DFT results

Crystal	Space group	Theory	Result
Y$_2$Se$_3$S	#1	r²SCAN+D3(BJ)-ATM	cell volume 152.1 Å³; number of formula units Z 1
RuMg$_2$H$_6$	#225	r²SCAN+rVV10	volume of the conventional unit cell 285.8 Å³; number of atoms in the cell 36
Rh$_2$GdSiB	#107	DFT (PBE)	volume of the conventional unit cell (10 atoms) 149.4 Å³; volume per atom 14.94 Å³
Al$_2$PdFe$_2$B$_2$	#65	DFT (PBEsol)	volume of the conventional unit cell (14 atoms) 144.9 Å³
Mo$_3$WTa$_2$	#65	DFT (r2SCAN)	unit cell volume 392.2 Å³; number of formula units Z 4
monoclinic B$_2$S$_3$	-	DFT (r2SCAN)	volume of the unit cell (Z = 8) 852.0 Å³
TiBeCTe	#160	PET-MAD-S 1.6 (machine-learned potential)	unit-cell volume (hexagonal axes, Z = 3) 194.1 Å³; volume per atom 16.17 Å³
NbNi3	Pmmn	optB88-vdW	cell volume 98.80 Å³; number of atoms in the cell 8